DFT results

| Compound | Symmetry | Method | r2SCAN harmonic phonon heat capacity at 298 K [J/(mol K)] |
|---|---|---|---|
| MgNi3Rh3P4 | P-6m2 | r2SCAN, harmonic, at constant volume | 245 |